Task: estimate the r²SCAN result for Ir2Ho5 (C2/c, #15).
Answer: D(EF) 0.85 per eV per atom

Task: estimate the r2SCAN+rVV10 result for ordered Ba0.5Sr0.5AuSb (P-3m1, #164).
Answer: D(EF) 0.031 per eV per atom

Task: estimate the r²SCAN result for PdCaAs2 (Cmcm, #63).
Answer: D(EF) 0.33 per eV per atom

Task: estimate the r2SCAN+rVV10 result for PdBaSb (P-6m2, #187).
Answer: D(EF) 0.55 per eV per atom

Q: What does r²SCAN give for Os4PuP12 (Im-3, #204)?
A: The D(EF) is 0.15 per eV per atom.

Q: What does r²SCAN give for In3Pt2Pd7 (Fmmm, #69)?
A: The D(EF) is 0.41 per eV per atom.

Q: What does r²SCAN give for Sn2InPd2RhY3 (Amm2, #38)?
A: The D(EF) is 0.47 per eV per atom.

Task: estimate the r²SCAN result for Zn3Mn2Mo4C3 (C2/c, #15).
Answer: D(EF) 0.50 per eV per atom

Q: What does r²SCAN give for PdSr2Ge2 (C2/m, #12)?
A: The D(EF) is 0.51 per eV per atom.

Task: estimate the r²SCAN result for AgTi2C (P63/mmc, #194).
Answer: D(EF) 0.62 per eV per atom

Task: estimate the r2SCAN+rVV10 result for BaSrSb2 (Cm).
Answer: D(EF) 0.12 per eV per atom

Task: estimate the r²SCAN result for VNbCP (P63mc, #186).
Answer: D(EF) 0.40 per eV per atom

Q: What does r²SCAN give for Cd2Sr (Imma, #74)?
A: The D(EF) is 0.59 per eV per atom.

Q: What does r²SCAN give for La5Ni2Ga3 (Cmcm)?
A: The D(EF) is 0.85 per eV per atom.

Q: What does r²SCAN give for SnRh2BaGe (I4mm, #107)?
A: The D(EF) is 0.25 per eV per atom.

Task: estimate the r²SCAN result for PtNi3Co4 (Pmma, #51).
Answer: D(EF) 0.63 per eV per atom

Task: estimate the r²SCAN result for Ag4SF2 (P21/m, #11).
Answer: D(EF) 0.014 per eV per atom

Task: estimate the r²SCAN result for Y3AgIn (Cmcm).
Answer: D(EF) 0.58 per eV per atom

Task: estimate the r²SCAN result for Zr2Ni2Rh4B (I4/mmm).
Answer: D(EF) 0.55 per eV per atom

Q: What does r²SCAN give for Al4PdLa (Cmcm, #63)?
A: The D(EF) is 0.33 per eV per atom.

Q: What does r²SCAN give for antiperovskite TlY3C (Pm-3m, #221)?
A: The D(EF) is 0.055 per eV per atom.

Q: What does r2SCAN+rVV10 give for Bi2Y2La (P4/mbm, #127)?
A: The D(EF) is 0.38 per eV per atom.

Task: estimate the r²SCAN result for Sc3S4 (C2/m, #12).
Answer: D(EF) 0.38 per eV per atom

Q: What does r²SCAN give for PuPdOTe2 (P4/nmm, #129)?
A: The D(EF) is 0.94 per eV per atom.